With rVV10, we obtain for monoclinic zirconium tritelluride (P21/m, no. 11) a formation energy of -0.66 eV per atom.

With HLE17, we obtain for an O(i)^{0} center in tetragonal strontium aluminum niobate (I4/m, no. 87) (simulation box of 40 atoms) a calculated widest gap near the Fermi level of 3.221 eV and a calculated gap between filled and empty levels of 3.221 eV.

With DFT-r2SCAN, we obtain for monoclinic CaGa3Ge (Cm, no. 8) a permittivity at 633 nm (ε1) of 2.8 and a permittivity at 633 nm (ε2) of 31.

Calculations on tetragonal Br2CaCl2Rb2 (I4/mmm, no. 139) with HSE06+BSE yield a binding energy of the lowest direct exciton of 0.903 eV, an energy of the lowest bright exciton of 4.940 eV and a refractive index at 589 nm with excitons of 1.819.

With DFT-HSE06, we obtain for the (11-1) surface of M-YTaO4 (C2/c) (ending in O over Y, from the bulk band edges) a surface ionization energy of 6.45 eV.

With r2SCAN+rVV10, we obtain for orthorhombic Al2Sb6Sr5 (Pnma, no. 62) an electron density of states mass of 3.6 m_e, an effective density of conduction states at 300 K of 1.7e+20 per cm³, a distance to the next conduction band of 0.00 eV, a hole mass of 0.50 m_e, a hole density of states mass of 0.51 m_e and an effective density of valence states at 300 K of 9.2e+18 per cm³.

With DFT-HSE06, we obtain for tetragonal F5NbOTl2 (I4mm, no. 107) a calculated least direct gap of 5.00 eV, a calculated band gap with spin-orbit coupling of 4.76 eV and a calculated least direct gap with spin-orbit coupling of 4.97 eV.

Calculations on tetragonal CdF6Ni2 (P42/mnm, no. 136) with r2SCAN+U yield an electron density of states mass of 0.50 m_e, an effective density of conduction states at 300 K of 8.7e+18 per cm³, a distance to the next conduction band of its spin of 0.84 eV, a hole mass of 4.8 m_e, a hole density of states mass of 5.7 m_e and an effective density of valence states at 300 K of 3.4e+20 per cm³.

With DFT-r2SCAN, we obtain for tetragonal B2Fe2Zr (I4/mmm, no. 139) a magnetic moment of 0.79 μB per atom.

Calculations on tetragonal S4SnZn2 (P-42m, no. 111) with DFT-r2SCAN yield a gap slope with pressure of 22.2 meV/GPa, a calculated gap slope with log volume of -1.09 eV, a calculated least direct gap slope with log volume of -1.09 eV and a hydrostatic bulk modulus of 49.2 GPa.

Calculations on hole transport in rhombohedral scandium sulfate (R-3c, no. 167) with r2SCAN + SOC yield a Seebeck coefficient at 600 K (doping 1e+18 per cm³) of 745 μV/K, a Seebeck coefficient at 600 K (doping 1e+19 per cm³) of 547 μV/K, a Seebeck coefficient at 600 K (doping 1e+20 per cm³) of 350 μV/K and a Seebeck coefficient at 600 K (doping 1e+21 per cm³) of 169 μV/K.

Calculations on a Ge(Al) center (10-fold site) in orthorhombic Al2Pd (Pnma, no. 62) (substitution level 1/16) with DFT-r2SCAN yield a density of states within about 0.4 eV of the Fermi level of 0.225 states/eV per atom.

Calculations on tetragonal AsClCu5Li2 (P4/nmm, no. 129) with DFT-r2SCAN yield a bulk modulus of 60 GPa.

Calculations on tetragonal AgAlHg2S4 (I-42m, no. 121) with DFT-r2SCAN yield a largest shear thickness coupling k2 of 14.2 %, a largest clamped film e31f of 0.84 C/m² and a largest harvesting figure of 4.9 GPa.

With r2SCAN+rVV10, we obtain for monoclinic Br5Cl12Cs2 (C2/m, no. 12) an electron mass (at 18° from the normal to the bc plane) of 3.0 m_e and an electron mass (at 18° from c) of 22 m_e.

With r2SCAN+rVV10, we obtain for triclinic Cl8Hg2RbTl (P-1, no. 2) an energy above hull of 50 meV/atom, a cohesive energy of 2.36 eV/atom, a density of 4.67 g/cm³ and a formation energy with spin-orbit coupling of -1.086 eV/atom.

With DFT-HSE06, we obtain for β-sodium diuranate a calculated band gap of 3.64 eV.

With DFT-r2SCAN, we obtain for trigonal BiCrO6Po (P-31c, no. 163) a distance to the next valence band of its spin of 0.01 eV.

Calculations on trigonal ordered Mg0.5Hg0.5S (P3m1, no. 156) with DFT-PBEsol yield a hole mass (harmonic mean over directions) of 0.300 m_e.

With r2SCAN+rVV10, we obtain for triclinic C14H22O8P2S2 (P-1, no. 2) a mean Bader basin volume (C) of 11.2 Å³, a mean Bader basin volume (H) of 5.3 Å³, a mean Bader basin volume (P) of 3.5 Å³, a mean Bader basin volume (O) of 17.7 Å³ and a mean Bader basin volume (S) of 17.1 Å³.

Calculations on orthorhombic NiPaRbSe3 (Cmcm, no. 63) with r2SCAN+rVV10 yield a volume of 26.1 Å³ per atom.

With DFT-r2SCAN, we obtain for Pu3PbH (Pm-3m) a magnetic moment of 3.77 μB per atom.

With HSEsol, we obtain for monoclinic Al16CrPb7S16Se16 (P2, no. 3) (remark: with spin-orbit coupling) an energy above competing phases of 47 meV/atom.

With DFT-r2SCAN, we obtain for monoclinic Al2S5Zn2 (P21, no. 4) a formation energy of -1.15 eV per atom.